crystal; symmetry; method; result
ordered Mg0.5Hg0.25Zn0.25S; R3m, No. 160; MACE-MPA-0 (machine-learned potential); volume of the unit cell (hexagonal axes, 24 atoms) 561.8 Å³
Ga6SbPS4; C2/m, No. 12; PET-MAD-S 1.6 (machine-learned potential); volume of the unit cell (24 atoms) 448.9 Å³
CsRbLuGaO4; I-4, No. 82; r2SCANh; volume of the unit cell (16 atoms) 309.9 Å³
ZnGa2Po4; I-42m, No. 121; PBEsol; volume of the unit cell (14 atoms) 451.1 Å³